We ran DFT (r2SCAN) on a neutral Ge monovacancy in Sc$_2$GeN (R$\bar{3}$m, no. 166) (Ge-rich) and found that its formation energy E$_f$ is 1.79 eV.

When PtRb$_2$As$_2$ (Cmcm, no. 63) is calculated with r2SCAN+rVV10, the 44 component of the elastic stiffness tensor in Voigt notation is 15.1 GPa, the 55 component of the elastic stiffness tensor in Voigt notation is 8.9 GPa and the 66 component of the elastic stiffness tensor in Voigt notation is 15.6 GPa.

We ran r2SCAN shifted to the HSE06 gap on U$_3$PaNa$_4$N$_8$ (R$\bar{3}$m, no. 166) and found that its real part of the refractive index at 589 nm with the electric field perpendicular to c is 2.63 and its index of refraction for c-polarized light (589 nm) is 2.17.

When GaCoTlF$_6$ (C2, no. 5) is calculated with hybrid DFT (HSE06), the max abs(m) in Co atomic spheres is 2.66 μ_B.

We ran TM on Co$_2$Cr (Pnma, no. 62) and found that its density of electronic states g(E) within roughly 0.4 eV on either side of the Fermi level is 1.062 states/eV per atom.

When CaNi3O4 (Pm-3n) is calculated with DFT (r2SCAN), the density of electronic states g(E) within roughly 0.4 eV on either side of the Fermi level is 0.298 states/eV per atom.

We ran r2SCAN+D3(BJ) on ZnBeI$_4$ (I222, no. 23) and found that its effective mass of electrons is 0.71 m₀.

We ran DFT (r2SCAN) on AuPt$_5$Pd$_{12}$ (C2/m, no. 12) and found that its calculated VBM–CBM gap is 0.00 eV.

We ran hybrid DFT (HSE06) on GaIn$_4$N$_5$ (R$\bar{3}$m, no. 166) (remark: without LO-TO splitting) and found that its highest phonon wavenumber at q = 0 (without LO–TO splitting) is 604 cm⁻¹.

When Ti$_3$HfN$_4$ (Cmmm, no. 65) is calculated with DFT-LDA, the theoretical density is 8.14 g/cm^3, the energy relative to competing phases is 32 meV atom⁻¹ and the N(E$_F$) is 0.40 per eV per atom.

When a La substitutional on Ba in Ti$_2$BaO$_5$ (Pnma, no. 62) is calculated with r2SCAN with HSE06 band edges (remark: further charges may be stable), the number of unpaired electrons per defect of charge +1 is 0.00 and the number of unpaired electrons per defect of charge 0 is 1.

When La2Ni6B (R-3m) is calculated with DFT (r2SCAN), the B 2p orbital occupancy per atom is 2.8 and the occupied B 2p band center relative to the Fermi level is -3.91 eV.

When In$_2$SrP$_2$ (P2$_1$/m, no. 11) is calculated with hybrid DFT (HSE06), the calculated direct gap E$_g$^dir is 1.00 eV and the calculated E$_g$^SOC is 1.00 eV.

We ran DFT (r2SCAN) on Ti5CoSb2 (I4/mcm) and found that its main component V$_{zz}$ of the EFG tensor at Co is -0.14 ×10²¹ V/m², its η$_Q$(Co) is 0.00, its Co quadrupolar coupling constant C$_Q$ (absolute value) is 1.45 MHz, its highest Co NQR frequency is 0.312 MHz, its main component V$_{zz}$ of the EFG tensor at Sb is 14.0 ×10²¹ V/m² and its η$_Q$(Sb) is 0.81.

When IrNiSr$_3$O$_6$ (R$\bar{3}$c, no. 167) is calculated with r2SCAN+U, the rms vibrational amplitude of strontium in the c direction at 298 K is 0.079 Å, the rms vibrational amplitude of strontium in a direction perpendicular to c at 298 K is 0.076 Å, the rms vibrational amplitude of nickel in the c direction at 298 K is 0.082 Å, the rms vibrational amplitude of nickel in a direction perpendicular to c at 298 K is 0.100 Å, the rms vibrational amplitude of iridium in the c direction at 298 K is 0.054 Å and the rms vibrational amplitude of iridium in a direction perpendicular to c at 298 K is 0.057 Å.

We ran r2SCAN + SOC on Cu$_2$Ba$_3$Rb$_2$Sb$_2$S$_{10}$ (C2/m, no. 12) (remark: The undoped crystal's own electrons and holes change the coefficient by 10 μV/K or more up to 10¹⁸ per cm³ at 900 K, and the second set's often at heavier doping and lower temperature too. Those values hang on the gap, and on giving electrons and holes the same relaxation time. r2SCAN usually makes a gap too narrow) and found that its intrinsic Seebeck coefficient along the direction of highest electrical conductivity at 900 K is -225 uV/K, its undoped Seebeck coefficient along the second-best conducting direction at 900 K is -710 uV/K and its intrinsic S at T = 900 K along the principal axis with the smallest σ is -246 uV/K.

We ran DFT (r2SCAN) on a Se substitutional on P in CuNaCsP (P2$_1$/m, no. 11) (1 in 8) and found that its cell length a is 6.494 Å, its lattice parameter b is 5.277 Å, its unit-cell edge length c is 6.762 Å, its average distance from the dopant site to its 2 nearest neighbors is 2.369 Å and its relative change in volume per atom is 0.807 %.

We ran DFT (r2SCAN) on Cu3ScS3 (R-3) and found that its √⟨u²⟩ per Cartesian component for Cu at 298 K is 0.120 Å, its √⟨u²⟩ per Cartesian component for Sc at 298 K is 0.090 Å and its √⟨u²⟩ per Cartesian component for S at 298 K is 0.086 Å.

When Fm-3m NaF(100) on Pnma Ca3AsN(100) is calculated with r2SCAN+rVV10, the W$_{sep}$ is 0.450 J m⁻², the closest atomic contact across the interface is 2.28 Å and the interface dipole is -0.786 eV.

We ran r2SCAN+rVV10 on C9H9NNaO7PS (P-1) and found that its N 2p orbital occupancy per atom is 3.2, its nitrogen 2p band centre (filled states only, valence band top at zero) is -6.77 eV, its H 1s orbital occupancy per atom is 0.7, its hydrogen 1s band centre (filled states only, valence band top at zero) is -6.28 eV, its S 3p orbital occupancy per atom is 3.9 and its sulfur 3p band centre (filled states only, valence band top at zero) is -3.52 eV.

When Th$_5$As$_4$Se (Immm, no. 71) is calculated with Eliashberg theory (on r2SCAN's linear response, with PBEsol's spin-orbit correction), the Sommerfeld constant from r2SCAN with any spin-orbit coupling correction included is 18.52 mJ/(mol K²), the anisotropic Eliashberg T$_c$ (r2SCAN, with any spin-orbit correction) is 0.0 K, the λ is 0.37, the T$_c$ (isotropic Migdal–Eliashberg) is 0.0 K, the λ⟨ω²⟩ (r2SCAN, with any SOC correction) is 63 meV² and the α²F-weighted log-average phonon energy from r2SCAN, including any correction for SOC is 11.0 meV.

When Pt6GaGe (I-42m) is calculated with HISS+SOC, the calculated VBM–CBM gap is 0.00 eV.

We ran DFT (r2SCAN) on NiSr$_2$Ge$_3$ (Pmm2, no. 25) and found that its E$_f$ is -0.60 eV per atom.

We ran DFT (r2SCAN) on ScZr12Al3 (P4/mmm) and found that its B$_0$ is 96 GPa.

When CrMgSiO$_5$ (C2/c, no. 15) is calculated with r2SCAN+U, the maximum sphere-projected spin moment is 1.76 μ_B and the stabilization energy of the best altermagnetic state over the best competing magnetic state is -44 meV per magnetic atom.

We ran DFT (r2SCAN) on Co$_2$CaGeN (Cmcm, no. 63) and found that its rigidity modulus is 74.5 GPa, its modulus of elasticity in tension is 186 GPa, its lateral contraction ratio ν is 0.25, its theoretical density is 6.01 g/cm^3, its bulk modulus is 124 GPa and its universal elastic anisotropy index is 0.19.

When KTlVCl4 (I4mm) is calculated with r2SCAN+U+rVV10, the effective mass of conduction electrons within the a–b plane is 0.92 m₀.

We ran PET-OMAD-S+D3(BJ) (machine-learned potential) on AlGa3S3Se (Cm) and found that its volume per atom is 21.0 Å3/atom.

When MnNa$_5$O$_4$ (Pmn2$_1$, no. 31) is calculated with r2SCAN+U, the energy above the hull (EAH) is 21 meV atom⁻¹ and the theoretical density is 2.91 g/cm^3.

When MnLuCsO$_3$ (Cmcm, no. 63) is calculated with DFT (r2SCAN), the mean Mn spin magnetic moment including the spin polarization it induces is 4.92 μ_B.

When TiW$_2$C$_2$Si (Cm, no. 8) is calculated with r2SCAN+D3(BJ), the density of electronic states g(E) within roughly 0.2 eV on either side of the Fermi level is 0.285 states/eV per atom.

We ran hybrid DFT (HSE06) on CeAuPb (P63/mmc) and found that its calculated VBM–CBM gap is 0.00 eV.